Calculated properties

At the DFT (r2SCAN) level, Ga5InN3As3 [Pmm2, No. 25] shows a vt (polycrystal) of 3.164 km s⁻¹ and a θD from elastic constants of 405.8 K.

According to DFT (r2SCAN), CrB-type strontium monosilicide has a vt (polycrystal) of 3.132 km s⁻¹ and a θD from elastic constants of 340.6 K.

At the DFT (r2SCAN) level, Ni9Ir2Cr [P4/mmm, No. 123] (in the CrFe2Ni9 lattice) shows a vt (polycrystal) of 3.122 km s⁻¹ and a θD from elastic constants of 468.3 K.

At the DFT (PBEsol) level, Cu2LaO4 [I41/a, No. 88] shows a vt (polycrystal) of 2.601 km s⁻¹ and a θD from elastic constants of 383.2 K.